formula, space group, functional, result
Pd3Cd7, Im-3m, r²SCAN, unit cell volume 840.8 Å³; number of formula units Z 4
In2Au4SbAs, I4/mmm, r²SCAN, unit cell volume 353.9 Å³; number of formula units Z 2
Lu4ScGaAl2O12, R3, SevenNet-0 (machine-learned potential), "unit cell volume (hexagonal axes, 60 atoms) 701.6 Å³"
Mg5Zn6, Cmmm, r²SCAN, unit cell volume (Z = 2) 383.0 Å³; volume per atom 17.41 Å³
hexagonal NiSe, P63/mmc, GGA-PBEsol, unit cell volume (4 atoms) 58.93 Å³
CrHfO5, Pnma, r2SCAN+rVV10, unit cell volume (28 atoms) 490.6 Å³; volume per atom 17.52 Å³
Ti3BiTe, P21/m, r²SCAN, unit cell volume 217.3 Å³; number of atoms in the cell 10; volume per atom 21.73 Å³
Mg3MnO4, Pm-3m, r2SCAN+U, unit cell volume (8 atoms) 78.64 Å³; volume per atom 9.830 Å³